Computed values

## Ca₂H₃F (Pmc2₁)
SevenNet-l3i5+D3(BJ) (machine-learned potential) results
conventional cell volume (Z = 2): 143.9 Å³